DFT results

TlAs2O6 in P-31m, at 300 K by DFT (r2SCAN) -> median heat-carrier MFP 14 nm, median vg of heat-carrying phonons 2.4 km/s, median relaxation time of heat-carrying phonons 3.8 ps
GaCd2CuTe4 in I-42m, temp. 300 K by r2SCAN+rVV10 -> median heat-carrier MFP 96 nm, median vg of heat-carrying phonons 1.7 km/s, median relaxation time of heat-carrying phonons 55 ps
Al2ZnS4 in I-4, temp. 300 K by DFT (r2SCAN) -> median heat-carrier MFP 180 nm, median vg of heat-carrying phonons 3.3 km/s, median relaxation time of heat-carrying phonons 45 ps
InBa3S4Cl in I4/mcm, temp. 300 K by r2SCAN+rVV10 -> median heat-carrier MFP 10 nm, median vg of heat-carrying phonons 2.0 km/s, median relaxation time of heat-carrying phonons 3.8 ps
MgTi2O10P2 in P21/c, temp. 300 K by DFT (r2SCAN) -> median heat-carrier MFP 28 nm, median vg of heat-carrying phonons 3.7 km/s, median relaxation time of heat-carrying phonons 6.7 ps
Ba2GeSe4 in Ama2, at 300 K by r2SCAN+rVV10 -> median heat-carrier MFP 12 nm, median vg of heat-carrying phonons 1.5 km/s, median relaxation time of heat-carrying phonons 8.3 ps
Al2Ta3C in P4132, temp. 300 K by DFT (r2SCAN) -> median heat-carrier MFP 97 nm, median vg of heat-carrying phonons 3.1 km/s, median relaxation time of heat-carrying phonons 33 ps
PtMg2Ag3O6 in C2/m, temp. 300 K by DFT (r2SCAN) -> median heat-carrier MFP 96 nm, median vg of heat-carrying phonons 2.9 km/s, median relaxation time of heat-carrying phonons 32 ps